Simulation summary

Hf₂TaMo₃ (Cmm2) | PET-OMAD-S (machine-learned potential) | unit-cell volume: 208.0 Å³ | number of formula units Z: 2